DFT (r2SCAN) predicts that molybdenum chromium arsenide (MoCrAs₄) in #8 has a volume of the unit cell (Z = 2) of 192.9 Å³.
SevenNet-l3i5 (machine-learned potential) gives NaHClF in #31 a volume of the unit cell of 133.8 Å³ and a number of atoms in the cell of 8.
SCAN gives RbN3 in P4/mmm a volume of the unit cell (4 atoms) of 76.98 Å³.
rev-vdW-DF2 gives α-GeS a volume of the unit cell (Z = 4) of 167.3 Å³.